DFT results

Q: What does DFT-r2SCAN give for Co6AlSi [P4/mmm, No. 123]?
A: The hyperbolic bandwidth is 0.00 eV and the avg. Im ε_inter for λ from 800 to 2500 nm is 20.

Q: What does r²SCAN + spin-orbit coupling give for LaAgOTe [P4/nmm]?
A: The electrical conductivity per relaxation time σ/τ of the undoped material at 900 K is 0.00017 ×10¹⁸ per Ω m s.

Task: estimate the DD-RSH-CAM result for N_O in Sr3InRhO6 [R-3c, No. 167].
Answer: (0/+1) thermodynamic transition level above the valence band edge 0.65 eV, (0/+1) thermodynamic transition level below the conduction band edge 3.95 eV, (-1/0) thermodynamic transition level above the valence band edge 2.64 eV and (-1/0) thermodynamic transition level below the conduction band edge 1.96 eV

Task: estimate the DFT-r2SCAN result for NaRuO3 [R-3c, No. 167].
Answer: net magnetic moment μ 0.0 μB/atom

Q: What does DFT-r2SCAN give for ReOs3B4 [P-6m2, No. 187]?
A: The crystal density is 16.02 g/cm^3, the decomposition energy (negative if stable) is 19 meV/atom, the cohesive energy Ec is 7.31 eV per atom and the DOS at EF is 0.26 per eV per atom.

Q: What does r²SCAN+rVV10 give for C4H8GeO8 [P21/c, No. 14]?
A: The ∂Eg/∂p is -19.2 meV/GPa, the calculated band gap volume deformation potential is 0.45 eV, the calculated derivative of the smallest direct gap with respect to ln V is 0.35 eV and the B is 23.4 GPa.

Q: What does DFT-r2SCAN give for Sr3Bi2Al2O3 [R32, No. 155]?
A: The net magnetic moment μ is 0.0 μB/atom.

Task: estimate the r²SCAN + spin-orbit coupling result for conduction electrons in InI [Cmcm, No. 63].
Answer: absolute Seebeck coefficient S(T = 600 K) at doping level N = 1e+18 cm⁻³ -476 μV K⁻¹, absolute Seebeck coefficient S(T = 600 K) at doping level N = 1e+19 cm⁻³ -282 μV K⁻¹, absolute Seebeck coefficient S(T = 600 K) at doping level N = 1e+20 cm⁻³ -123 μV K⁻¹ and absolute Seebeck coefficient S(T = 600 K) at doping level N = 1e+21 cm⁻³ -78 μV K⁻¹